Computed values

When Zn3NiO4 [Cmmm] is calculated with rigid-ion Morse (force field) (remark: not the ground state), the unit-cell volume (Z = 2) is 145.4 Å³.